DFT results

* BaSi2P2 (P4_2mc, No. 105), S dopant on a P site, in the growth that favours it most: r²SCAN with HSE06 band edges (remark: further charges may be stable) E_form (E_F at midgap) 1.13 eV